Computed values

1. As4 Sb1 Sn3 [Cmmm], tin-119 Mössbauer spectra: r2SCAN average Mössbauer isomer shift (IS) referenced to CaSnO3 or SnO2 2.57 mm/s
2. La2 Rh4 Sn3 Zn1 [P-4m2], tin-119 Mössbauer spectra: r2SCAN average Mössbauer isomer shift (IS) referenced to CaSnO3 or SnO2 1.68 mm/s
3. Ni1 Sn2 Ti8 [Cm], tin-119 Mössbauer spectra: r2SCAN average Mössbauer isomer shift (IS) referenced to CaSnO3 or SnO2 1.57 mm/s
4. Ca1 Pt2 Sn4 Sr1 [Amm2], tin-119 Mössbauer spectra: r2SCAN average Mössbauer isomer shift (IS) referenced to CaSnO3 or SnO2 2.07 mm/s
5. Co3 La2 Sn5 [Ibam], tin-119 Mössbauer spectra: r2SCAN average Mössbauer isomer shift (IS) referenced to CaSnO3 or SnO2 1.90 mm/s
6. Se5 Sn6 Te1 [C2/m], tin-119 Mössbauer spectra: r2SCAN+rVV10 average Mössbauer isomer shift (IS) referenced to CaSnO3 or SnO2 3.65 mm/s
7. Se1 Sn3 Te2 [P-3m1], tin-119 Mössbauer spectra: r2SCAN+rVV10 average Mössbauer isomer shift (IS) referenced to CaSnO3 or SnO2 3.55 mm/s
8. Ca2 Ir3 Pd1 Sn4 [P-4m2], tin-119 Mössbauer spectra: r2SCAN average Mössbauer isomer shift (IS) referenced to CaSnO3 or SnO2 1.59 mm/s
9. Ce3 Cu4 Sn4 [Immm], tin-119 Mössbauer spectra: r2SCAN average Mössbauer isomer shift (IS) referenced to CaSnO3 or SnO2 1.77 mm/s
10. Cu2 Sn2 Y1 [P4/nmm], tin-119 Mössbauer spectra: r2SCAN average Mössbauer isomer shift (IS) referenced to CaSnO3 or SnO2 1.76 mm/s
11. KAu4Sn6 [Fddd], 119Sn Mössbauer spectrum: r2SCAN average Mössbauer isomer shift (IS) referenced to CaSnO3 or SnO2 2.41 mm/s
12. Fe3 Mn1 O24 P6 Sn2 [R3], tin-119 Mössbauer spectra: r2SCAN average Mössbauer isomer shift (IS) referenced to CaSnO3 or SnO2 -0.02 mm/s
13. Co1 La2 Ni1 Sn4 [Amm2], tin-119 Mössbauer spectra: r2SCAN average Mössbauer isomer shift (IS) referenced to CaSnO3 or SnO2 1.82 mm/s
14. Lu1 Mn6 Sn6 [P6/mmm], tin-119 Mössbauer spectra: r2SCAN average Mössbauer isomer shift (IS) referenced to CaSnO3 or SnO2 1.89 mm/s
15. Ni2 Sn1 V1 [C2/m], tin-119 Mössbauer spectra: r2SCAN average Mössbauer isomer shift (IS) referenced to CaSnO3 or SnO2 1.18 mm/s
16. Ir2 Sc1 Sn2 [Pmmn], tin-119 Mössbauer spectra: r2SCAN average Mössbauer isomer shift (IS) referenced to CaSnO3 or SnO2 1.53 mm/s
17. Ba3 Sn11 [Immm], tin-119 Mössbauer spectra: r2SCAN average Mössbauer isomer shift (IS) referenced to CaSnO3 or SnO2 2.62 mm/s
18. Ba2 Ni1 Rh3 Sn4 [P-4m2], tin-119 Mössbauer spectra: r2SCAN average Mössbauer isomer shift (IS) referenced to CaSnO3 or SnO2 1.84 mm/s
19. Ir1 Nb12 Sn3 [Pmmm], tin-119 Mössbauer spectra: r2SCAN average Mössbauer isomer shift (IS) referenced to CaSnO3 or SnO2 1.41 mm/s